V2MoO6F4 (Cmc2_1) / r²SCAN+rVV10 / total spin moment 0.00 μB/formula unit
LaGaBi2 (P6/mmm) / r²SCAN+rVV10 / total spin moment 0.00 μB/formula unit
Cu2Au2TiO4 (P2/m) / r²SCAN+U (remark: the magnetic order is undecided) / total spin moment 0.00 μB/formula unit
InMnAu2 (Fm-3m) / r2SCAN / total spin moment 4.23 μB/formula unit
BaCu2TiSe4 (Ama2) / HSEsol / total spin moment 0.00 μB/formula unit
Ga2MoO6 (P4_2/mnm) / HSE06 / total spin moment 0.00 μB/formula unit
Nb6PbTe (Cmcm) / r2SCAN / total spin moment 0.00 μB/formula unit
defect chalcopyrite magnesium gallium selenide / r²SCAN+rVV10 / total spin moment 0.00 μB/formula unit
SrSn4Te5 (I4/m) / r²SCAN+rVV10 / total spin moment 0.00 μB/formula unit
LaFeF6 (Fm-3m) / WC (remark: other calculations of this phase find no net moment) / total spin moment 5.00 μB/formula unit
Sr4Al6O13 (I-43m) / r²SCAN+rVV10 / total spin moment 0.00 μB/formula unit
YOF (Fddd) / r2SCAN / total spin moment 0.00 μB/formula unit
Cs2LiVI6 (P-3m1) / r²SCAN+rVV10 (remark: the magnetic order is undecided) / total spin moment 0.00 μB/formula unit
LaFe5O12 (P-31m) / r2SCAN / total spin moment 0.00 μB/formula unit
Fe4Pd3 (I4/mmm) / PBEsol (remark: another spin order may be lower) / total spin moment 12.30 μB/formula unit
Sc3MnAl3Si2 (P-62m) / r2SCAN (remark: not the ground state) / total spin moment 1.90 μB/formula unit